Q: What does r2SCAN + SOC give for CrTi2B6 [No. 191]?
A: The orbital moments (spins along c, Ti) is 0.007 μB and the orbital moments (spins along a, Ti) is 0.004 μB.

Task: estimate the r2SCAN + SOC result for SnFeCu6S8 [No. 216].
Answer: orbital moments (spins along a, Cu) 0.017 μB and orbital moments (spins along a, Fe) 0.032 μB

Q: What does r2SCAN + SOC give for CuFeCs2H6 [No. 164]?
A: The orbital moments (spins along [0.50 1 0.96], Fe) is 0.029 μB and the orbital moments (spins along a, Fe) is 0.009 μB.

Task: estimate the r2SCAN + SOC result for Ni2VP2 [No. 164].
Answer: orbital moments (spins along a, V) -0.012 μB and orbital moments (spins along a, Ni) -0.001 μB